PET-OMat-S (machine-learned potential) run on Ga5PAsSb3 (space group R3m) finished: G_VRH = 30.79 GPa, VRH Young's modulus = 76.80 GPa, elastic tensor component C11 = 95.96 GPa, elastic tensor component C12 = 31.15 GPa, elastic tensor component C13 = 23.61 GPa, elastic tensor component C33 = 106.9 GPa
r2SCAN and r2SCAN+rVV10 run on triclinic BaAg2GeTeS3 (space group P1, No. 1) (remark: signs depend on the cell's orientation) finished: electro-optical coefficient r53 = -8.11 pm/V, electro-optical coefficient r43 = -6.16 pm/V, electro-optical coefficient r13 = 5.29 pm/V, electro-optical coefficient r23 = -3.40 pm/V, electro-optical coefficient r62 = -3.38 pm/V, electro-optical coefficient r33 = 3.19 pm/V
r2SCAN+U run on AgCu3Co4O12 (space group Im-3) finished: imaginary part of the dielectric constant due to interband transitions at 0.5 eV = 3.9, imaginary part of the dielectric constant due to interband transitions at 0.75 eV = 3.4, imaginary part of the dielectric constant due to interband transitions at 1 eV = 4.9, imaginary part of the dielectric constant due to interband transitions at 1.25 eV = 5.3, imaginary part of the dielectric constant due to interband transitions at 1.5 eV = 4.8, imaginary part of the dielectric constant due to interband transitions at 2 eV = 5.1
LDA run on LaScGa2 (space group P4/mmm) finished: mean density of states in a window of roughly ±0.2 eV centred on EF = 0.637 states/eV per atom, Fermi-surface average of vF = 3.580 10⁵ m/s
HSE run on cubic TiIrZnGa (space group F-43m, No. 216) finished: calculated minimum vertical gap between the valence and conduction bands = 1.10 eV, calculated E_gap with SO coupling = 0.69 eV, calculated Eg^dir (with SOC) = 1.05 eV
r2SCAN+rVV10 with HSE06 band edges run on Rb3Tl2I5 (space group C2/m), Ba on Rb's site, site 4i at 0.2 0 0.8 (remark: further charges may be stable) finished: emission FWHM at room temperature for hole capture in charge state 0 = 0.54 eV
HSE run on monoclinic gallium sesquioxide, substitutional lithium impurity at the gallium site adjacent to a substitutional tin impurity at the gallium site (Li_Ga–Sn_Ga) finished: total magnetisation (charge state +1) = 2 μ_B, total magnetisation (charge state 0) = 1 μ_B, total magnetisation (charge state -1) = 0 μ_B
r2SCAN+rVV10 run on monoclinic Cs3LaPu2Te6 (space group C2/m, No. 12) finished: calculated minimum vertical gap between the valence and conduction bands = 0.94 eV, calculated E_gap with SO coupling = 0.77 eV